## C14H8Cl2O2 [P2/c]
r2SCAN+rVV10 results
volume: 10.8 Å3/atom

## monoclinic Al2O3 (100)/γ-Bi2MoO6 (110) stack
r2SCAN+rVV10 results
work of separation: 0.60 J m-2
minimum distance across the interface d_min: 1.92 Å
dipole-induced potential shift at the interface: 0.62 eV

## Ag3HfNaS4 [P-43m], neutral Vac_Hf, simulation box of 36 atoms
DFT-r2SCAN results
mean outward relaxation of the nearest neighbours around the defect: 0.054 Å
maximum change in position of a host atom: 0.250 Å

## Mg2GaPN4 [Pmn21], holes
HSE06 with spin–orbit coupling results
thermoelectric power at 600 K and a carrier density of 1e+18 cm⁻³: 733 μV/K
thermoelectric power at 600 K and a carrier density of 1e+19 cm⁻³: 535 μV/K
thermoelectric power at 600 K and a carrier density of 1e+20 cm⁻³: 337 μV/K
thermoelectric power at 600 K and a carrier density of 1e+21 cm⁻³: 143 μV/K